Computed values

* Hf3Al2 [P42/mnm], (310) surface: r²SCAN surface formation energy 1.96 J m-2
* Pd₁₅AgSn₄(113) surface [P4/mmm]: r²SCAN surface formation energy 1.37 J m-2